Calculated properties

NbSn2Se2S4 in C2/m, no. 12 was studied in rVV10, where its unit cell volume equals 433.2 Å³ and its number of atoms in the cell equals 18.

Within MACE-MPA-0 (machine-learned potential), Ba2ErBiO6 in Fm-3m is found to have a unit cell volume of 652.7 Å³ and a number of formula units Z of 4.

Within GGA-PBEsol, LuS2 in P21/c is found to have a unit cell volume (12 atoms) of 220.4 Å³.

Within r²SCAN, Ga2TaNb3O12 in Cmmm, no. 65 is found to have a unit cell volume of 400.3 Å³ and a number of atoms in the cell of 36.

Within PET-OMat-S (machine-learned potential), Cu2AlGaCl8 in C2, no. 5 is found to have a unit cell volume of 663.5 Å³ and a number of formula units Z of 2.

RhSbTe3 in Pnma was studied in GGA-PBE, where its unit cell volume equals 570.2 Å³ and its number of formula units Z equals 4.

Within MACE-MPA-0 (machine-learned potential), D019 Ti3Ga in P63/mmc, no. 194 is found to have a unit cell volume of 131.3 Å³ and a number of formula units Z of 2.

Within LDA, Mg2Ag5Al in Pbam is found to have a unit cell volume of 258.4 Å³, a number of formula units Z of 2 and a volume per atom of 16.15 Å³.

Ca2ZnO3 in P21/m, no. 11 was studied in SevenNet-l3i5 (machine-learned potential), where its unit cell volume equals 153.5 Å³, its number of atoms in the cell equals 12 and its volume per atom equals 12.79 Å³.

Within r²SCAN, BaCa4Te5 in C2/m, no. 12 is found to have a unit cell volume of 694.2 Å³ and a number of formula units Z of 2.

Within PET-MAD-S 1.6 (machine-learned potential), SnGeO4 in Cmmm, no. 65 is found to have a unit cell volume of 128.2 Å³ and a number of formula units Z of 2.

CdPSe3 in R-3, no. 148 was studied in SevenNet-0+D3(BJ) (machine-learned potential), where its unit cell volume (hexagonal axes) equals 709.3 Å³ and its number of atoms in the cell equals 30.

TiSiO4 in F-43m, no. 216 was studied in rigid-ion Morse (force field), where its unit cell volume equals 480.4 Å³ and its number of atoms in the cell equals 24.

Pd12Cu6Sb in R-3, no. 148 was studied in r²SCAN, where its unit cell volume (hexagonal axes) equals 809.4 Å³ and its number of atoms in the cell equals 57.

Within MACE-MPA-0 (machine-learned potential), Au2AsBi in I-42d, no. 122 is found to have a unit cell volume of 404.7 Å³ and a number of formula units Z of 4.

Within HISS, In3AlAs2Bi2 in P3m1, no. 156 is found to have a unit cell volume (8 atoms) of 248.0 Å³.

Within PET-OMat-S (machine-learned potential), Hf2CoCu3Al2 in P3m1, no. 156 is found to have a unit cell volume (8 atoms) of 119.7 Å³.

Within LDA, TiSe2 in R3m, no. 160 is found to have a unit cell volume (hexagonal axes, 9 atoms) of 184.1 Å³.

Within PET-MAD-S 1.6 (machine-learned potential), In4AlN3As2 in R3m, no. 160 is found to have a unit cell volume (hexagonal axes, 30 atoms) of 561.8 Å³.

Within LAK, InAu2ZnAl in P3m1, no. 156 is found to have a unit cell volume of 102.7 Å³, a number of formula units Z of 1 and a volume per atom of 20.55 Å³.

LaCo2Ge2 in I4/mmm, no. 139 was studied in r²SCAN, where its unit cell volume (Z = 2) equals 170.0 Å³ and its volume per atom equals 17.00 Å³.

Ag2InGaSe4 in I-4 was studied in r2SCAN+rVV10, where its unit cell volume equals 417.0 Å³ and its number of atoms in the cell equals 16.

TaNF2 in Pnma was studied in r2SCAN+rVV10, where its unit cell volume (Z = 4) equals 204.8 Å³.

Within LDA, GeSc2Se2Te2 in R3m, no. 160 is found to have a unit cell volume (hexagonal axes, 21 atoms) of 531.8 Å³.

Ba2ThS6 in P42/nmc, no. 137 was studied in r2SCAN+rVV10, where its unit cell volume (Z = 2) equals 484.2 Å³.

Within r²SCAN, La3Ge2Si2 in Immm, no. 71 is found to have a unit cell volume of 346.2 Å³ and a number of atoms in the cell of 14.

Fe8Ir in I4/mmm, no. 139 was studied in PET-OMat-S (machine-learned potential), where its unit cell volume equals 216.6 Å³ and its number of atoms in the cell equals 18.

AuAlBr4 in R-3m, no. 166 was studied in PBE+D3(BJ), where its unit cell volume (hexagonal axes, Z = 3) equals 451.7 Å³.

Within GGA-PBEsol, BaMgLi2V2O8 in P-3, no. 147 is found to have a unit cell volume (14 atoms) of 168.2 Å³ and a volume per atom of 12.02 Å³.

Within r²SCAN, CoPtPd2 in Pmmm, no. 47 is found to have a unit cell volume of 57.01 Å³, a number of atoms in the cell of 4 and a volume per atom of 14.25 Å³.

Y2Sc2AlN5 in R3m, no. 160 was studied in HSE, where its unit cell volume (hexagonal axes, 30 atoms) equals 358.4 Å³.

Nb2MoS5Se in Cm was studied in rVV10, where its unit cell volume equals 357.4 Å³, its number of formula units Z equals 2 and its volume per atom equals 19.85 Å³.